Calculated properties

DFT-r2SCAN predicts that ZrBi on Ge(001) has an interface energy of 0.77 J/m².